Computed values

Within r²SCAN+U+rVV10, WV$_2$Br$_{12}$ [C2/m, monoclinic] is found to have an in-plane hole mass of 1.9 m0, a density of states effective mass of holes of 1.2 m0, an effective DOS N$_v$ (T = 300 K) of 3.2e+19 cm⁻³, an energy separation to the next valence band of the same spin of 0.26 eV and a magnitude of the VBM offset between spin channels of 0.35 eV.
InPtF$_6$ [C2/m, monoclinic] was studied in r²SCAN+rVV10, where its in-plane hole mass equals 5.4 m0, its density of states effective mass of holes equals 6.4 m0, its effective DOS N$_v$ (T = 300 K) equals 4.1e+20 cm⁻³, its energy separation to the next valence band of the same spin equals 1.12 eV and its magnitude of the VBM offset between spin channels equals 0.97 eV.